Calculated properties

DFT (r2SCAN) run on Ga6Y2Sr (No. 191) finished: convex hull distance ΔE_hull = 33 meV atom⁻¹, cohesion energy = 3.69 eV atom⁻¹, DOS at the Fermi level = 0.39 per eV per atom, unrenormalised electronic heat capacity coefficient = 8.19 mJ/(mol K²), mass per unit volume = 5.68 g/cm3
PBEsol+DMFT run on Co3Mo3Pt2 (Pmm2) finished: Sommerfeld parameter γ = 30.512 mJ/(mol K²)